According to r2SCAN with HSE06 band edges, Ni on Na's site in antifluorite Na2S in Fm-3m has a unpaired electrons (charge +2) of 3, a unpaired electrons (charge +1) of 2, a unpaired electrons (charge 0) of 1 and a unpaired electrons (charge -1) of 0.00.
At the r2SCAN with HSE06 band edges level, a Ge vacancy in monoclinic Al2Ge2O7 in C2/c, #15 (remark: further charges may be stable) shows a unpaired electrons (charge +2) of 0.00, a unpaired electrons (charge +1) of 1, a unpaired electrons (charge 0) of 0.00, a unpaired electrons (charge -2) of 0.00 and a unpaired electrons (charge -4) of 0.00.
According to r2SCAN with HSE06 band edges, a Zn vacancy in stannite CuZn2InSe4 (remark: further charges may be stable) has a unpaired electrons (charge -1) of 1 and a unpaired electrons (charge -2) of 0.00.
According to r2SCAN with HSE06 band edges, a native F interstitial in rutile-type ZnF2 has a unpaired electrons (charge 0) of 1 and a unpaired electrons (charge -1) of 0.00.
According to r2SCAN with HSE06 band edges, a Mg atom occupying a Ca lattice site in monoclinic CaP2O6 in Cc, #9 (4a site at (-0.0, 0.43, 0.51)) has a unpaired electrons (charge +1) of 1, a unpaired electrons (charge 0) of 0.00 and a unpaired electrons (charge -2) of 0.00.
At the r2SCAN with HSE06 band edges level, a S vacancy in orthorhombic Ga5As3S3 in Pmm2, #25 (at (0, 0.5, 0.8) on the 1b Wyckoff position) shows a unpaired electrons (charge 0) of 0.00 and a unpaired electrons (charge -1) of 1.
According to r2SCAN with HSE06 band edges, a Li atom occupying a Mg lattice site in tetragonal Sr2MgMoO6 (remark: further charges may be stable) has a unpaired electrons (charge +2) of 1 and a unpaired electrons (charge -1) of 0.00.
At the r2SCAN with HSE06 band edges level, a native P interstitial in tetragonal ordered Ga0.5Al0.5P in I-42d, #122 (remark: further charges may be stable) shows a unpaired electrons (charge +3) of 0.00, a unpaired electrons (charge +2) of 1, a unpaired electrons (charge +1) of 0.00, a unpaired electrons (charge 0) of 1 and a unpaired electrons (charge -1) of 0.00.